DFT results

When a sheet of HgGaTeI (space group P3m1) (1 layer) is calculated with HSE06+D3, the calculated smallest direct gap is 2.482 eV and the hole mass (harmonic mean over directions) is 2.925 m_e.